Computed values

| Crystal | Symmetry | Method | Calculated band gap [eV] |
|---|---|---|---|
| monoclinic VHfAgO$_5$ | C2/c | HSE06 | 3.5 |
| half-Heusler SnPtTi | - | vdW-DF-cx | 0.8 |
| monoclinic V$_3$Te$_4$ | C2/m | HSE06 | 0.0 |
| triclinic MnCd$_2$CsBr$_8$ | P$\bar{1}$ | HSE06 | 0.9 |